First-principles data

## Y2V2CSi2 [C2/m, no. 12]
PET-OMat-S (machine-learned potential) results
cell volume V (14 atoms): 236.2 Å³
volume per atom: 16.87 Å³

## InScO3 [R3c]
GGA-PBE results
cell volume V (hexagonal axes): 377.2 Å³
number of formula units Z: 6

## Ba-Rh-Au compound Ba6RhAu3 [P21/c, no. 14]
r²SCAN results
cell volume V (Z = 2): 793.6 Å³
volume per atom: 39.68 Å³

## Cs2CdCl3I [I4mm]
r²SCAN results
cell volume V (14 atoms): 521.2 Å³

## Cd2Zn2SSe3 [P3m1, no. 156]
PET-OMAD-S (machine-learned potential) results
cell volume V: 194.9 Å³
number of formula units Z: 1
volume per atom: 24.36 Å³

## barium strontium arsenide (Ba2SrAs) [R3m, no. 160]
r2SCAN+rVV10 results
cell volume V (hexagonal axes, 12 atoms): 637.8 Å³

## Lu-Hg-Cd compound Lu2HgCd [I4/mmm, no. 139]
MACE-MPA-0 (machine-learned potential) results
cell volume V (8 atoms): 195.7 Å³

## Mg3ZnCd2S3Se3 [Cm, no. 8]
HSE results
cell volume V: 595.0 Å³
number of formula units Z: 2

## RuCuAl2 [Fm-3m]
r²SCAN results
cell volume V (Z = 4): 209.1 Å³

## Sr-Mg-Pd-Zn compound SrMgPdZn2 [Imm2, no. 44]
r²SCAN results
cell volume V (10 atoms): 213.1 Å³
volume per atom: 21.31 Å³

## AgHg2GaS2Se2 [Cm, no. 8]
SevenNet-0 (machine-learned potential) results
cell volume V: 432.6 Å³
number of atoms in the cell: 16

## Ti-Co-Al compound TiCoAl2 [P4/mmm, no. 123]
mBEEF results
cell volume V: 56.24 Å³
number of atoms in the cell: 4

## lanthanum cobalt tin silicide (LaCo2SnSi) [I4mm, no. 107]
GGA-PBEsol results
cell volume V (10 atoms): 176.6 Å³
volume per atom: 17.66 Å³

## CaMgTeSO8 [P3m1]
r²SCAN results
cell volume V (12 atoms): 167.0 Å³

## In4N3As [Amm2]
MACE-MPA-0 (machine-learned potential) results
cell volume V (Z = 2): 302.5 Å³

## GaAlB2Sb4 [Pmm2, no. 25]
GGA-PBEsol results
cell volume V: 183.9 Å³
number of formula units Z: 1

## SnSiGe4C2 [Pm]
PET-OMat-S (machine-learned potential) results
cell volume V: 136.9 Å³
number of formula units Z: 1
volume per atom: 17.12 Å³

## MoRu3 [P63/mmc]
HSE results
cell volume V (Z = 2): 109.5 Å³
volume per atom: 13.69 Å³

## mercury antimonide (Hg3Sb2) [P-3m1, no. 164]
MACE-MPA-0 (machine-learned potential) results
cell volume V (5 atoms): 142.3 Å³

## Ru-Ga compound RuGa3 [P42/mnm, no. 136]
r²SCAN results
cell volume V: 280.8 Å³
number of atoms in the cell: 16

## Ti-Mo-W-Fe compound Ti6MoWFe4 [I4/mmm, no. 139]
r²SCAN results
cell volume V (24 atoms): 331.1 Å³

## SrBi2Nb2O9 [Cmc21]
PBE+D3 results
cell volume V (Z = 4): 773.9 Å³

## NaNCO [R3m, no. 160]
r²SCAN results
cell volume V (hexagonal axes): 165.5 Å³
number of atoms in the cell: 12
volume per atom: 13.79 Å³

## Cu4Rh2NiAl7 [C2/m]
HSE results
cell volume V: 363.3 Å³
number of atoms in the cell: 28
volume per atom: 12.98 Å³